Simulation summary

formula, symmetry, functional, result
HfZr2Au, P4/mmm, r2SCAN, (V_xx − V_yy)/V_zz at the Hf site 0.00; EFG V_zz (Zr) 0.27 ×10²¹ V/m²; (V_xx − V_yy)/V_zz at the Zr site 0.00
CaLaN, P3m1, r²SCAN+rVV10, (V_xx − V_yy)/V_zz at the N site 0.00